Calculated properties

Ba2OPo (space group P4/nmm); DFT-PBEsol; bulk elastic modulus 37 GPa